NiPtCu (P4/nmm) by r²SCAN → single-crystal elastic constant C11 325 GPa, single-crystal elastic constant C12 142 GPa, single-crystal elastic constant C13 191 GPa, single-crystal elastic constant C33 219 GPa, single-crystal elastic constant C44 125 GPa, single-crystal elastic constant C66 81.6 GPa
VAsP (C2/m) by r²SCAN → single-crystal elastic constant C11 369 GPa, single-crystal elastic constant C12 59.9 GPa, single-crystal elastic constant C13 60.3 GPa, single-crystal elastic constant C22 248 GPa, single-crystal elastic constant C23 90.8 GPa, single-crystal elastic constant C33 283 GPa